{"formula": "In4GeSb2Te", "sg": "I-42m", "xc": "r2SCAN+rVV10+SOC", "atomic volume [Å3/atom]": 33.5}
{"formula": "tetragonal Ba₂Au₅Sb₂As", "sg": "P4̄m2, No. 115", "xc": "PET-OMat-S (machine-learned potential)", "atomic volume [Å3/atom]": 27.0}
{"formula": "tetragonal Sn₃SeTe₂", "sg": "I4/mmm, No. 139", "case": "+1% uniaxial strain along [001]", "xc": "MS-B86bl", "atomic volume [Å3/atom]": 30.7}
{"formula": "V5Fe", "sg": "Cmmm", "xc": "MACE-MPA-0 (machine-learned potential)", "atomic volume [Å3/atom]": 12.9}
{"formula": "CdSnO2", "sg": "Pmn21", "case": "+0.75% uniaxial strain along [010]", "xc": "rev-vdW-DF2", "atomic volume [Å3/atom]": 15.9}
{"formula": "La2MnRh3Sb4", "sg": "P-4m2", "xc": "r²SCAN", "atomic volume [Å3/atom]": 22.2}
{"formula": "tetragonal Pb₂CuO₂Cl₂", "sg": "I4/mmm, No. 139", "xc": "r2SCAN+U+rVV10", "atomic volume [Å3/atom]": 17.9}
{"formula": "monoclinic Fe₆BP", "sg": "C2, No. 5", "xc": "r²SCAN", "atomic volume [Å3/atom]": 10.7}